r2SCAN run on V₂AlLaO₈ (P-3m1) finished: hole mass (in the ab plane) = 1.4 m_e
r²SCAN+U run on HgUBr6 (P-1) finished: hole mass (at 9° from [101]) = 13 m_e, hole mass (at 10° from [110]) = 20 m_e, hole mass (at 7° from [1−1−1]) = 49 m_e
r²SCAN+rVV10 run on CsLi2BaBr5 (P4/mmm) finished: hole mass (in the ab plane) = 1.2 m_e, hole mass (along c) = 14 m_e
r²SCAN+rVV10 run on SnCeLi₂Cl₈ (P-1) finished: hole mass (at 4° from c) = 1.7 m_e, hole mass (at 18° from [110]) = 10 m_e
r²SCAN+U run on SrMn₂P₄O₁₄ (P-1) finished: hole mass (at 5° from a) = 6.7 m_e
r²SCAN+rVV10 run on Sr₄GeAs₄ (P4₂/nmc) finished: hole mass (in the ab plane) = 0.65 m_e, hole mass (along c) = 2.5 m_e
r²SCAN+U run on ZrTiF6 (R-3m) finished: hole mass (in the ab plane) = 9.1 m_e, hole mass (along c) = 10 m_e
r2SCAN run on MgSiF6 (P-31c) finished: hole mass (in the ab plane) = 35 m_e, hole mass (along c) = 7.0 m_e